Simulation summary

| Formula | Symmetry | Case | Functional | Isomer shift (IS) at the Eu site relative to EuF3 [mm/s] | Eu quadrupole interaction eQV_zz [mm/s] | zz component of the Eu electric-field-gradient tensor in its principal axis system [×10²¹ V/m²] | Asymmetry parameter of the electric field gradient at Eu |
|---|---|---|---|---|---|---|---|
| EuAsO2I | P21/m | 151Eu Mössbauer spectrum | DFT (r2SCAN) | -13.0 | 12.43 | 9.89 | 0.80 |
| EuRu2P2 | I4/mmm | Mössbauer hyperfine parameters of 151Eu | DFT (r2SCAN) | -9.9 | -10.87 | -8.65 | 0.00 |
| EuPdIn4 | Cmcm | Mössbauer hyperfine parameters of 151Eu | DFT (r2SCAN) | -10.3 | 10.47 | 8.33 | 0.13 |
| EuScIn6 | P4/mmm | Mössbauer hyperfine parameters of 151Eu | DFT (r2SCAN) | -8.4 | 4.25 | 3.38 | 0.00 |